Simulation summary

Formula & Symmetry & System & Theory & Result \\
\hline
AlSb–In0.1875Al0.8125Sb heterointerface (substrate: AlSb(001)) & - & - & HSE06 + SOC & ΔEc (In0.1875Al0.8125Sb relative to AlSb) -0.00171 eV; ΔEv (AlSb relative to In0.1875Al0.8125Sb) -0.145 eV; calculated Eg(AlSb) 1.54 eV; calculated Eg(In0.1875Al0.8125Sb) 1.40 eV \\
Sc4ZrCo5 & P4/mmm & - & r2SCAN & nearest-neighbour Sc–Co distance 2.71 Å; nearest-neighbour Zr–Co distance 2.71 Å \\
PbTiOF4 & Pbcm & - & r²SCAN+rVV10 & calculated smallest direct gap 3.99 eV; calculated electronic band gap Eg with SOC included 3.97 eV \\
NaSr2CeF8 & I-4m2 & - & r²SCAN+U & density of states effective mass for electrons 43 m_e; NC (300 K) 7e+21 per cm³; energy of the next same-spin conduction band above the lowest conduction band 0.00 eV; ΔE from CBM to opposite-spin CBM 0.84 eV; valence band DOS mass 25 m_e; valence-band effective DOS at 300 K 3.1e+21 per cm³ \\
Co5Si3 & Cmmm & - & PBEsol+DMFT & largest persistent d-electron local moment in the paramagnet 0.291 μ_B; largest instantaneous d-electron local moment 1.404 μ_B; quasiparticle mass enhancement 1/Z 1.483 \\
ScNiZn & Pnma & - & r2SCAN & DOS(EF) 0.49 per eV per atom \\
SrRhAlSi2 & I-4m2 & - & r2SCAN & average volume of strontium atoms by Bader partitioning 16.9 Å³; average volume of rhodium atoms by Bader partitioning 21.7 Å³; average volume of aluminum atoms by Bader partitioning 7.1 Å³; average volume of silicon atoms by Bader partitioning 22.4 Å³ \\
YNbO4 (yttrium orthoniobate) & P2/c & absolute temperature 600 K & r2SCAN & percentage ratio of third-order to harmonic forces under classical thermal sampling 20; four-phonon percentage of the total scattering rate of heat-carrying phonons 9; percentage of κ_lat carried by phonon coherences 18 \\